Calculated properties

antiperovskite Fe3RhN (space group Pm-3m, #221) by r2SCAN meta-GGA -> magnetic moment 9.60 μB/formula unit
HfSb (space group P2_13, #198) by r2SCAN meta-GGA -> magnetic moment 0.00 μB/formula unit
Fe9Se2S6 (space group I4/mmm, #139) by SOGGA (remark: another spin order may be lower) -> magnetic moment 8.44 μB/formula unit
GdCu2Al10 (space group Cmcm, #63) by PBE+U (remark: another spin order may be lower) -> magnetic moment 7.31 μB/formula unit
Ti6AgSn (space group P-6m2, #187) by r2SCAN meta-GGA -> magnetic moment 0.00 μB/formula unit
Sc3GaN (space group Pm-3m, #221) by r2SCAN meta-GGA -> magnetic moment 0.00 μB/formula unit
HgAl2Te4 (space group I-42m, #121) by r2SCAN+rVV10 -> magnetic moment 0.00 μB/formula unit
ZrO(SO4) (space group C2/c) by r2SCAN meta-GGA -> magnetic moment 0.00 μB/formula unit
Ru4GaGe3 (space group R3, #146) by r2SCAN+rVV10 -> magnetic moment 0.00 μB/formula unit
KLiMnCl6 (space group P312) by DFT-LDA (remark: another spin order may be lower) -> magnetic moment 3.00 μB/formula unit
In2NbO3 (space group P-3) by r2SCAN meta-GGA -> magnetic moment 0.00 μB/formula unit
perovskite strontium ferrate(IV) by DFT (PBE) -> magnetic moment 3.44 μB/formula unit